Simulation summary

Compound  Symmetry  Theory  Wire-grid PER at 248 nm [dB]  248 nm transmittance as a wire-grid polarizer [%]
Ba2GdMoO6  C2/m, no. 12  Meep, on r²SCAN+U with the gap of HSE06  16.4  57